First-principles data

r2SCAN+rVV10 gives AcPdSb [P63/mmc] a Re ε_r at 633 nm wavelength of 5.1 and an imaginary dielectric function ε_2(633 nm) of 20.
DFT-PBEsol predicts that wurtzite InSb [P63mc] (+1.5% shear strain between [0001] and [1-100]) has a min. optical phonon freq. at Γ (imag. as negative) of 27.88 cm⁻¹.
DFT-r2SCAN gives L10 PdAg [P4/mmm] an E_form of -0.06 eV/atom.
DFT-HSE06 gives Nb₂MoPt [Fm3̄m] (remark: doubtful: it includes the strain energy of another functional's geometry) an E_form of -0.26 eV/atom.
r2SCAN+SOC predicts that a neutral P vacancy (4-fold site) in Ca₂ScPt₇P₃ [I4̄m2] (supercell size: 26 atoms) has a mean density of states in a window of roughly ±0.4 eV centred on E_F of 0.380 states/eV per atom.
r2SCAN+U, at the ground state's structure predicts that vaterite lutetium orthoborate [C2/c] has an estimated energy separation from the Ce³⁺ 5d state to the conduction band minimum of 1.28 eV.
r2SCAN+U+rVV10 predicts that SrPb₂MnBr₈ [P2/m] has a lead 6s occupation number per atom of 2.0, a Pb 6s-band center vs. VBM (occupied states) of -6.52 eV, a lead 6p occupation number per atom of 1.3, a manganese 3d occupation number per atom of 5.2, a Mn 3d-band center vs. VBM (occupied states) of -3.33 eV and a bromine 4p occupation number per atom of 5.6.
r2SCAN+rVV10 with HSE06 band edges gives a Mn atom occupying a W lattice site in 2H-tungsten(IV) selenide [P6₃/mmc] a trap level E_t − E_v (+/0) of 0.20 eV, a trap depth E_c − E_t (+/0) of 1.30 eV, a trap level E_t − E_v (0/-) of 0.92 eV, a trap depth E_c − E_t (0/-) of 0.59 eV, a trap level E_t − E_v (-/2-) of 1.39 eV and a trap depth E_c − E_t (-/2-) of 0.12 eV.